Calculated properties

Within r²SCAN+rVV10, Bi₂GeTe₄(0001) surface (R-3m, #166) (terminated by Te over Bi) is found to have a cleavage energy of 19.0 meV Å⁻² and a tensile surface stress τ averaged over in-plane directions of 0.2 N/m.